1. Nb5B6 (131) (Cmmm, orthorhombic): r2SCAN meta-GGA adsorption energy of whole H2 in r2SCAN -0.44 eV
2. CdAg2SiTe4 (110) (I-4, tetragonal): r2SCAN meta-GGA adsorption energy of whole H2 in r2SCAN -0.05 eV